Calculated properties

Cs2ThI8 (space group C2/m) | r2SCAN+rVV10 | unit cell volume: 1107 Å³ | number of formula units Z: 2
ScAl$_{3}$N$_{4}$ (space group P3m1, no. 156) | DFT-PBEsol | unit cell volume: 90.86 Å³ | number of atoms in the cell: 8